Computed values

Calculations on a random solid solution of SnSeTe (75% Te) (space group Pnma) with r2SCAN+rVV10 yield a mixing enthalpy of 8.0 meV atom⁻¹, an alloy interaction parameter of 0.085 eV per shared site, a theoretical density of 6.26 g/cm^3 and a deviation from Vegard's law, (V − V<sub>Vegard</sub>)/V<sub>Vegard</sub> of 0.6 %.
With r2SCAN+rVV10, we obtain for a random solid solution of In<sub>0.964</sub>La<sub>0.036</sub>P (space group F-43m) a mixing enthalpy of 14.9 meV atom⁻¹, an alloy interaction parameter of 0.853 eV per shared site, a theoretical density of 4.71 g/cm^3 and a deviation from Vegard's law, (V − V<sub>Vegard</sub>)/V<sub>Vegard</sub> of 0.1 %.
Calculations on a random solid solution of Cu<sub>2</sub>ZnSiSe<sub>2</sub>S<sub>2</sub> (space group Pmn2<sub>1</sub>) with r2SCAN yield a mixing enthalpy of 8.1 meV atom⁻¹, an alloy interaction parameter of 0.065 eV per shared site, a theoretical density of 4.72 g/cm^3 and a deviation from Vegard's law, (V − V<sub>Vegard</sub>)/V<sub>Vegard</sub> of -0.1 %.
Calculations on a random solid solution of GdAl<sub>0.875</sub>Sc<sub>0.125</sub>O<sub>3</sub> (space group Pnma) with r2SCAN yield a mixing enthalpy of 14.6 meV atom⁻¹, an alloy interaction parameter of 0.665 eV per shared site, a net spin magnetic moment per atom of 0.00 μ_B/atom, a theoretical density of 7.30 g/cm^3 and a deviation from Vegard's law, (V − V<sub>Vegard</sub>)/V<sub>Vegard</sub> of 0.4 %.
With r2SCAN+U, we obtain for a random solid solution of Ni<sub>0.25</sub>Mn<sub>0.75</sub>WO<sub>4</sub> (space group P2/c) a mixing enthalpy of 3.5 meV atom⁻¹, an alloy interaction parameter of 0.111 eV per shared site, a net spin magnetic moment per atom of 0.00 μ_B/atom, a theoretical density of 7.40 g/cm^3 and a deviation from Vegard's law, (V − V<sub>Vegard</sub>)/V<sub>Vegard</sub> of -0.2 %.
Calculations on a random solid solution of ScGe<sub>0.733</sub>Ga<sub>0.267</sub> (space group Cmcm) with r2SCAN yield a mixing enthalpy of -18.0 meV atom⁻¹, an alloy interaction parameter of -0.185 eV per shared site, a net spin magnetic moment per atom of 0.00 μ_B/atom, a theoretical density of 5.03 g/cm^3 and a deviation from Vegard's law, (V − V<sub>Vegard</sub>)/V<sub>Vegard</sub> of -0.1 %.
Calculations on a random alloy of Bi0.467As1.533Te3 (space group R-3m) with r2SCAN+rVV10 yield a mixing enthalpy of 10.4 meV atom⁻¹, an alloy interaction parameter of 0.145 eV per shared site, a theoretical density of 6.46 g/cm^3 and a deviation from Vegard's law, (V − V<sub>Vegard</sub>)/V<sub>Vegard</sub> of 2.5 %.
With r2SCAN, we obtain for a random solid solution of (V<sub>0.25</sub>Sb<sub>0.75</sub>)<sub>2</sub>O<sub>5</sub> (space group C2/c) a mixing enthalpy of -0.1 meV atom⁻¹, an alloy interaction parameter of -0.003 eV per shared site, a theoretical density of 6.10 g/cm^3 and a deviation from Vegard's law, (V − V<sub>Vegard</sub>)/V<sub>Vegard</sub> of 0.2 %.
With r2SCAN+rVV10, we obtain for a random solid solution of CdSn<sub>0.1</sub>Si<sub>0.9</sub>P<sub>2</sub> (space group I-42d) a mixing enthalpy of 5.1 meV atom⁻¹, an alloy interaction parameter of 0.227 eV per shared site, a theoretical density of 4.10 g/cm^3 and a deviation from Vegard's law, (V − V<sub>Vegard</sub>)/V<sub>Vegard</sub> of 0.0 %.
Calculations on a random alloy of Mg0.357Zn0.643V2O6 (space group C2/m) with r2SCAN yield a mixing enthalpy of 0.3 meV atom⁻¹, an alloy interaction parameter of 0.012 eV per shared site, a theoretical density of 4.11 g/cm^3 and a deviation from Vegard's law, (V − V<sub>Vegard</sub>)/V<sub>Vegard</sub> of 0.0 %.
With r2SCAN, we obtain for a random solid solution of Sc<sub>0.375</sub>Y<sub>0.625</sub>VO<sub>4</sub> (space group I4<sub>1</sub>/amd) a mixing enthalpy of 9.3 meV atom⁻¹, an alloy interaction parameter of 0.238 eV per shared site, a theoretical density of 4.08 g/cm^3 and a deviation from Vegard's law, (V − V<sub>Vegard</sub>)/V<sub>Vegard</sub> of 0.1 %.
With r2SCAN+rVV10, we obtain for a chemically disordered alloy of Cu2HgSnTe2S2 (space group No. 121) a mixing enthalpy of 31.5 meV atom⁻¹, an alloy interaction parameter of 0.252 eV per shared site, a theoretical density of 6.34 g/cm^3 and a deviation from Vegard's law, (V − V<sub>Vegard</sub>)/V<sub>Vegard</sub> of -0.2 %.
Calculations on a random alloy of Nb3.667V1.333Se4 (space group I4/m) with r2SCAN yield a mixing enthalpy of 37.3 meV atom⁻¹, an alloy interaction parameter of 0.343 eV per shared site, a net spin magnetic moment per atom of 0.00 μ_B/atom, a theoretical density of 7.13 g/cm^3 and a deviation from Vegard's law, (V − V<sub>Vegard</sub>)/V<sub>Vegard</sub> of -0.5 %.
Calculations on a random solid solution of Cu<sub>3</sub>Sb<sub>0.625</sub>As<sub>0.375</sub>S<sub>4</sub> (space group I-42m) with r2SCAN yield a mixing enthalpy of 2.3 meV atom⁻¹, an alloy interaction parameter of 0.079 eV per shared site, a theoretical density of 4.65 g/cm^3 and a deviation from Vegard's law, (V − V<sub>Vegard</sub>)/V<sub>Vegard</sub> of 0.0 %.